Calculated properties

mBJ run on tetragonal KCuC₂ (P4₂/mmc) finished: conduction-band effective mass = 0.48 m_0
r²SCAN+SOC run on tetragonal FeGa₃ (iron trigallide) (P4₂/mnm), hole carriers (remark: The undoped crystal's own electrons and holes change the coefficient by 10 μV/K or more up to 10¹⁹ per cm³ at 600 K and up to 10²⁰ at 900 K, and the second set's often at heavier doping and lower temperature too. Those values, of which some even have their sign reversed, hang on the gap, and on giving electrons and holes the same relaxation time. HSE06 gives these bands a gap of 0.94 eV) finished: thermopower at 600 K for a doping level of 1e+18 cm⁻³ = 209 μV K⁻¹, thermopower at 600 K for a doping level of 1e+19 cm⁻³ = 511 μV K⁻¹, thermopower at 600 K for a doping level of 1e+20 cm⁻³ = 341 μV K⁻¹, thermopower at 600 K for a doping level of 1e+21 cm⁻³ = 155 μV K⁻¹